Simulation summary

HSE06 predicts that MgAs₂O₆ (P3̄1m) has an average volume per atom of 10 Å³/atom.